First-principles data

Within HSE06 + SOC, Sr2Bi2O2Se3 (C2/m, monoclinic) is found to have a ni(600 K) of 4.2e+14 per cm³ and a ni(900 K) of 4.8e+16 per cm³.
ordered CdTe0.5Se0.5 (I-42d, tetragonal) was studied in r²SCAN+rVV10, where its 4p orbital population per Se atom (occupied states) equals 5.2 and its occupied Se 4p band centre relative to the VBM equals -2.28 eV.
Within PBEsol, LiNb3O8 (C2/c, monoclinic) is found to have a formation energy from the elements of -2.69 eV per atom.
In substituting for Ge or Si at the NiSi0.5Ge0.5(10-1)/Si0.5Ge0.5(111) interface (1.88×10¹⁴/cm²) was studied in HSE06 (remark: an idealized interface; the same calculation in r2SCAN failed its lab check), where its E_rel (Si site, Si0.5Ge0.5 interior, main interface site = 0) equals 1.48 eV, its site energy for Ge-site substitution in the third atomic plane of Si0.5Ge0.5 (referenced to the main interfacial site) equals 1.18 eV, its energy with respect to the main interfacial site when replacing silicon in the first atomic layer of NiSi0.5Ge0.5 equals 0.00 eV and its E_rel (Ge site, NiSi0.5Ge0.5 interior, main interface site = 0) equals 0.70 eV.